Computed values

With r2SCAN+rVV10, we obtain for Co2Te3 (R-3, #148) a G of 44 GPa and a Young's modulus of 110 GPa.

With r2SCAN meta-GGA, we obtain for Bi12GeO20 (I23, #197) an αe of 2.63, an electron-polaron binding energy Eb of 124 meV, an αh of 2.94, a hole polaron stabilization energy of 139 meV, a h⁺ polaron eff. mass of 2.5 mₑ and an average ħω_LO of 46 meV.

Calculations on the (110) surface of Fe3Si (I-42m) with r2SCAN meta-GGA yield a specific surface energy of 1.72 J m-2.

Calculations on NaCl(100) [Fm-3m] on top of YN(100) [Fm-3m] with r2SCAN+rVV10 with HSE06 band edges yield a valence band offset Ev(NaCl) − Ev(YN) of -3.56 eV and a conduction band offset Ec(NaCl) − Ec(YN) of 2.06 eV.